{"compound": "ScPdZn11", "space_group": "C2/m", "method": "r2SCAN meta-GGA", "Drude plasma frequency [eV]": 5.22, "vF,rms [×10⁵ m/s]": 6.52, "resistivity–mean free path product (ρλ) [×10⁻¹⁶ Ω m²]": 12.6, "smallest principal plasma frequency [eV]": 4.97, "ħω_p (max) [eV]": 5.65, "ρλ along the most favorable axis [×10⁻¹⁶ Ω m²]": 11.3}